With r2SCAN, we obtain for Mg23Ba6 (Fm-3m) (remark: without LO-TO splitting) a highest Γ-point phonon frequency of 250 1/cm. With r2SCAN, we obtain for AlZn3Ni4 (I4/mmm) (external pressure of 2.5 GPa) (remark: without LO-TO splitting) a highest Γ-point phonon frequency of 344 1/cm. With r2SCAN+D3(BJ), we obtain for MoW2S6 (Cm) (-1.2% (001) biaxial strain) (remark: without LO-TO splitting) a highest Γ-point phonon frequency of 458 1/cm. With PBEsol, we obtain for ordered Si0.5Ge0.125Sn0.375 (Pmm2) (external pressure of 1 GPa) (remark: without LO-TO splitting) a highest Γ-point phonon frequency of 435 1/cm.